- C2Mg (P4_2/mnm, no. 136): GGA-PBE magnetization M 0.00 μB per atom